DFT results

tetragonal Ca1 N4 O1 Y4 in I4/mmm
functional: r2SCAN
volume of the conventional unit cell: 290.6 Å³
number of atoms in the cell: 20
volume per atom: 14.53 Å³

tetragonal La2 Mo1 O5 in P4/m
functional: r2SCAN+U
volume of the conventional unit cell: 982.4 Å³
number of atoms in the cell: 64

B2 MgAg
functional: BLYP
cell volume V: 37.98 Å³
number of formula units Z: 1

orthorhombic Ag1 Au1 Ca1 Mg1 Zn1 in C222₁
functional: MS1
unit cell volume: 423.9 Å³
number of atoms in the cell: 20